Formula, Space group, System, Theory, Remark, Result
PtPb2O4, Pbam, -, DFT-r2SCAN, -, Pugh's ratio B/G 2.88; longitudinal acoustic velocity 2.80 km/s; S-wave velocity VS 1.36 km/s; mean sound velocity vm 1.53 km/s; Debye temperature (ΘD) 179 K; minimum phonon thermal conductivity 0.47 W/mK
wurtzite AlN, P63mc, Ga on Al's site next to Sc on Al's site, PBE0, -, complex binding energy for Ga_{Al} (q = 0) + Sc_{Al} (q = 0) → (Ga_{Al}–Sc_{Al}) (q = 0) (> 0 is attractive) -0.01 eV
Cs3Bi2Br9, P-3m1, "Mg on Bi's site, in the growth that favours it most", r2SCAN+rVV10 with HSE06 band edges, further charges may be stable, midgap formation energy 0.65 eV
AlCr3C, Pm-3m, -, DFT-r2SCAN, -, principal component of the electric field gradient at the chromium site -6.64 ×10²¹ V/m²; EFG asymmetry (Cr) 0.00; magnitude of e²qQ/h at the Cr site 24.1 MHz; Cr NQR frequency ν_NQR (highest line) 12.0 MHz; principal component of the electric field gradient at the aluminum site 0.00 ×10²¹ V/m²; principal component of the electric field gradient at the carbon site 0.00 ×10²¹ V/m²